With DFT (r2SCAN), we obtain for CaV2PdO8 (P-3, No. 147) (on the lattice of BaV2PdO8) a lowest zone-centre optic mode frequency (negative when imaginary) of -116.6 cm⁻¹, an average high-frequency dielectric constant of 5.301, a static refractive index n(0) averaged over directions of 2.302 and a birefringence Δn (ne − no) of -0.240.
Calculations on TiAgAl2 (P-6m2) with DFT (LDA) yield a lowest zone-centre optic mode frequency (negative when imaginary) of 94.93 cm⁻¹.
Calculations on YSi2 (P6/mmm, No. 191) (+3.6% uniaxial strain along [1-100]) with DFT (r2SCAN) yield a lowest zone-centre optic mode frequency (negative when imaginary) of 132.6 cm⁻¹.
With optPBE-vdW, we obtain for ordered Ga0.5Al0.5BSb2 (Pmm2, No. 25) (+3% biaxial strain in the (001) plane, other dimensions held) a lowest zone-centre optic mode frequency (negative when imaginary) of 62.99 cm⁻¹.
Calculations on B20 MnSi (+0.75% biaxial strain in the (001) plane) with DFT (PBEsol) yield a lowest zone-centre optic mode frequency (negative when imaginary) of 210.9 cm⁻¹.
With DFT (r2SCAN), we obtain for InAl3P3As (Pmm2) a lowest zone-centre optic mode frequency (negative when imaginary) of 75.53 cm⁻¹, an average κL at room temperature of 32.59 W/mK and a directionally averaged lattice thermal conductivity at room temperature without isotope scattering of 32.66 W/mK.
Calculations on Sn3S5Se (R3, No. 146) with rVV10 yield a lowest zone-centre optic mode frequency (negative when imaginary) of 64.45 cm⁻¹.
With hybrid DFT (HSE06), we obtain for ordered Cs0.5Rb0.5HS (Pm, No. 6) a lowest zone-centre optic mode frequency (negative when imaginary) of 30.88 cm⁻¹.
Calculations on K2Li2SnSe4 (C2/m, No. 12) with DFT (PBEsol) yield a lowest zone-centre optic mode frequency (negative when imaginary) of 70.00 cm⁻¹.
Calculations on ordered In0.5Al0.5P0.25Sb0.75 (R3m, No. 160) (on the lattice of In2Ga2PSb3) with MACE-MPA-0 (machine-learned potential) yield a lowest zone-centre optic mode frequency (negative when imaginary) of 32.07 cm⁻¹.
Calculations on NaCl-type SnSe (+1.2% uniaxial strain along [110]) with DFT (PBEsol) yield a lowest zone-centre optic mode frequency (negative when imaginary) of 22.18 cm⁻¹.
With PET-OMAD-S (machine-learned potential), we obtain for Hg4SnSe2Te3 (R3m, No. 160) a lowest zone-centre optic mode frequency (negative when imaginary) of -42.71 cm⁻¹.